First-principles data

With r²SCAN+U, we obtain for CoMgO<sub>5</sub>P in P-1, No. 2 an occupation n_3d per Co atom of 6.8, an occupied Co 3d band centre relative to the VBM of -4.75 eV, an occupation n_3p per P atom of 1.0, an occupied P 3p band centre relative to the VBM of -5.77 eV, an occupation n_2p per O atom of 5.1 and an occupied O 2p band centre relative to the VBM of -3.43 eV.

Calculations on AuTi<sub>3</sub>Zn<sub>2</sub> in P4/mmm, No. 123 with r²SCAN yield an occupation n_3d per Ti atom of 3.1, a normalized first moment of the occupied Ti 3d projected density of states about E<sub>F</sub> of -1.45 eV, an occupation n_5d per Au atom of 9.6, a normalized first moment of the occupied Au 5d projected density of states about E<sub>F</sub> of -5.33 eV, an occupation n_3d per Zn atom of 9.9 and a normalized first moment of the occupied Zn 3d projected density of states about E<sub>F</sub> of -7.15 eV.

Calculations on Ba2MnTe3 in Cmcm with r²SCAN+rVV10 yield an occupation n_5p per Te atom of 5.2 and an occupied Te 5p band centre relative to the VBM of -1.38 eV.

With r²SCAN+rVV10, we obtain for H<sub>2</sub>Te<sub>2</sub>Ti in C2/m, No. 12 an occupation n_3d per Ti atom of 2.8, a normalized first moment of the occupied Ti 3d projected density of states about E<sub>F</sub> of -2.40 eV, an occupation n_1s per H atom of 1.0, a normalized first moment of the occupied H 1s projected density of states about E<sub>F</sub> of -6.10 eV, an occupation n_5s per Te atom of 1.8 and a normalized first moment of the occupied Te 5s projected density of states about E<sub>F</sub> of -11.15 eV.

With r²SCAN, we obtain for La<sub>8</sub>O<sub>8</sub>SeTe<sub>3</sub> in P4/mmm, No. 123 an occupation n_5s per Te atom of 1.7, an occupied Te 5s band centre relative to the VBM of -9.91 eV, an occupation n_5p per Te atom of 4.7, an occupied Te 5p band centre relative to the VBM of -1.41 eV, an occupation n_4p per Se atom of 4.8 and an occupied Se 4p band centre relative to the VBM of -1.51 eV.

With r²SCAN+U, we obtain for F<sub>8</sub>Np<sub>2</sub>Rb in C2/m, No. 12 an occupation n_4p per Rb atom of 6.0, an occupied Rb 4p band centre relative to the VBM of -10.28 eV, an occupation n_6d per Np atom of 1.0, an occupied Np 6d band centre relative to the VBM of -6.34 eV, an occupation n_5f per Np atom of 3.8 and an occupied Np 5f band centre relative to the VBM of -1.36 eV.

Calculations on Ga<sub>4</sub>La<sub>2</sub>Pt<sub>3</sub>Ru in P-4m2, No. 115 with r²SCAN yield an occupation n_5d per La atom of 2.0, a normalized first moment of the occupied La 5d projected density of states about E<sub>F</sub> of -2.82 eV, an occupation n_4f per La atom of 0.2, a normalized first moment of the occupied La 4f projected density of states about E<sub>F</sub> of -1.95 eV, an occupation n_4d per Ru atom of 7.5 and a normalized first moment of the occupied Ru 4d projected density of states about E<sub>F</sub> of -1.87 eV.

Calculations on Cu<sub>2</sub>O<sub>3</sub>Sr in Cmmm, No. 65 with r²SCAN yield an occupation n_3d per Cu atom of 9.2, an occupied Cu 3d band centre relative to the VBM of -2.67 eV, an occupation n_2p per O atom of 5.2 and an occupied O 2p band centre relative to the VBM of -3.33 eV.

With r²SCAN, we obtain for Ba<sub>2</sub>GePt<sub>4</sub>Sn<sub>3</sub> in P-4m2, No. 115 an occupation n_5p per Ba atom of 6.0, a normalized first moment of the occupied Ba 5p projected density of states about E<sub>F</sub> of -13.33 eV, an occupation n_5d per Pt atom of 9.1, a normalized first moment of the occupied Pt 5d projected density of states about E<sub>F</sub> of -3.27 eV, an occupation n_5s per Sn atom of 1.5 and a normalized first moment of the occupied Sn 5s projected density of states about E<sub>F</sub> of -7.57 eV.

Calculations on Cu<sub>2</sub>In<sub>5</sub>Sr in Immm, No. 71 with r²SCAN yield an occupation n_3d per Cu atom of 9.7, a normalized first moment of the occupied Cu 3d projected density of states about E<sub>F</sub> of -3.47 eV, an occupation n_5s per In atom of 1.2, a normalized first moment of the occupied In 5s projected density of states about E<sub>F</sub> of -5.66 eV, an occupation n_5p per In atom of 2.3 and a normalized first moment of the occupied In 5p projected density of states about E<sub>F</sub> of -3.33 eV.

Calculations on C<sub>2</sub>H<sub>6</sub>N<sub>2</sub>O in P2<sub>1</sub>2<sub>1</sub>2<sub>1</sub>, No. 19 with r²SCAN+rVV10 yield an occupation n_2p per N atom of 3.8 and an occupied N 2p band centre relative to the VBM of -4.83 eV.

Calculations on AsHf<sub>2</sub>Sb in R3m, No. 160 with r²SCAN yield an occupation n_5d per Hf atom of 3.2, a normalized first moment of the occupied Hf 5d projected density of states about E<sub>F</sub> of -3.15 eV, an occupation n_5s per Sb atom of 1.5, a normalized first moment of the occupied Sb 5s projected density of states about E<sub>F</sub> of -10.21 eV, an occupation n_5p per Sb atom of 3.6 and a normalized first moment of the occupied Sb 5p projected density of states about E<sub>F</sub> of -3.41 eV.

Calculations on Fr2TlAuCl6 in Fm-3m with r²SCAN+rVV10 yield an occupation n_6s per Tl atom of 1.3, a normalized first moment of the occupied Tl 6s projected density of states about E<sub>F</sub> of -5.37 eV, an occupation n_6p per Tl atom of 1.2, an occupation n_5d per Au atom of 9.5, a normalized first moment of the occupied Au 5d projected density of states about E<sub>F</sub> of -3.07 eV and an occupation n_3p per Cl atom of 5.5.

With r²SCAN, we obtain for Ti6AlGe in P-6m2 an occupation n_4p per Ge atom of 3.3 and a normalized first moment of the occupied Ge 4p projected density of states about E<sub>F</sub> of -3.40 eV.

Calculations on Ba<sub>4</sub>Nb<sub>2</sub>O<sub>9</sub> in P6<sub>3</sub>/m, No. 176 with r²SCAN yield an occupation n_5p per Ba atom of 5.9, an occupied Ba 5p band centre relative to the VBM of -10.58 eV, an occupation n_4d per Nb atom of 2.6, an occupied Nb 4d band centre relative to the VBM of -3.02 eV, an occupation n_2p per O atom of 5.1 and an occupied O 2p band centre relative to the VBM of -1.63 eV.

Calculations on Cu<sub>6</sub>Ga<sub>4</sub>Y in P-6m2, No. 187 with r²SCAN yield an occupation n_4p per Ga atom of 2.6 and a normalized first moment of the occupied Ga 4p projected density of states about E<sub>F</sub> of -3.42 eV.